First-principles data

Compound & Symmetry & Method & Remark & Result \\
\hline
sulvanite-type TaCu3S4 & P-43m, No. 215 & r2SCAN+rVV10 & - & magnetic moment 0.00 μB/formula unit \\
NpB2Ge & R-3m, No. 166 & r2SCAN & another spin order may be lower & total magnetic moment per formula unit 3.69 μB \\
VMg2O3 & P-3m1, No. 164 & r2SCANh & - & total magnetic moment 0.00 μB/formula unit \\
Rb3CsO2 & P-4m2, No. 115 & r2SCAN & - & magnetic moment 0.00 μB per formula unit \\
SnFe6Si & P4/mmm, No. 123 & PBEsol & - & total magnetic moment 11.12 μB per formula unit \\
cubic Laves phase Fe2Zr & - & rev-vdW-DF2 & - & total magnetization per formula unit 3.0 μB \\
Ca2ScN2 & P-3m1 & r2SCAN & - & total magnetic moment 0.00 μB per formula unit \\
Fe5O7 & Cm, No. 8 & r2SCAN+U & the magnetic order is undecided & net moment per formula unit 4.00 μB \\